Simulation summary

formula; symmetry; case; functional; (−/0) charge transition level above the VBM [eV]; (−/0) charge transition level below the CBM [eV]
molybdenum sulfide selenide (MoSeS); P-3m1; missing sulfur atom; DD-RSH-CAM; 0.86; 0.38